Computed values

C9H9BrO3 (P21); r²SCAN+rVV10; electron mass (along b) 3.0 m_e; electron mass (at 13° from a) 5.0 m_e; electron mass (at 13° from the normal to the ab plane) 12 m_e
a-SiYO<sub>x</sub> (Si:Y = 56:44); a learned potential; density 3.635 g/cm³; number density 73.044 atoms/nm³; mean coordination of the cations 5.168